Computed values

According to r2SCAN+rVV10, chalcopyrite LiInS2 [I-42d] has a conventional cell volume (Z = 4) of 359.2 Å³. According to PBEsol, Na2CaCd2Te4 [C2/m] has a conventional cell volume of 554.8 Å³ and a number of atoms in the cell of 18. At the r2SCAN+U level, ZnNi2ZrO5 [Cm] shows a conventional cell volume (Z = 16) of 1591 Å³ and a volume per atom of 11.05 Å³. At the rev-vdW-DF2 level, Hf6C2O [P-31m] shows a conventional cell volume of 141.0 Å³ and a number of formula units Z of 1. At the r2SCAN+rVV10 level, BaSrBiSb2 [Imm2] shows a conventional cell volume of 349.4 Å³ and a number of atoms in the cell of 10. At the LDA level, Mg4Sn2STe5 [P3m1] shows a conventional cell volume of 313.9 Å³, a number of formula units Z of 1 and a volume per atom of 26.16 Å³. At the rev-vdW-DF2 level, molybdenum sulfoselenide [P-3m1] shows a conventional cell volume (6 atoms) of 116.3 Å³. At the PET-MAD-S 1.6 (machine-learned potential) level, Cu2SnTe3 [Cmc21] shows a conventional cell volume (24 atoms) of 691.7 Å³. At the PET-OMat-S (machine-learned potential) level, B2 MgY shows a conventional cell volume of 54.76 Å³ and a number of atoms in the cell of 2. According to PBE+U, ZrTi3S5O3 [Amm2] has a conventional cell volume (Z = 2) of 435.0 Å³. According to PET-MAD-S 1.6+D3(BJ) (machine-learned potential), Sc2In2Al3N7 [Cm] has a conventional cell volume of 289.2 Å³ and a number of formula units Z of 2. According to TPSS, delta′-NbN [P63/mmc] has a conventional cell volume (4 atoms) of 44.47 Å³. At the r2SCAN+rVV10 level, In2SnSe4 [C2/m] shows a conventional cell volume of 377.3 Å³ and a number of atoms in the cell of 14. At the PET-OMat-S+D3(BJ) (machine-learned potential) level, Bi2Sb4Se6Te3 [C2/m] shows a conventional cell volume (30 atoms) of 863.2 Å³. According to PBEsol, hexagonal close-packed elemental ruthenium has a conventional cell volume of 26.59 Å³, a number of atoms in the cell of 2 and a volume per atom of 13.29 Å³. According to r2SCAN+SOC, nickel trialuminide [Cmcm] has a conventional cell volume (16 atoms) of 230.9 Å³.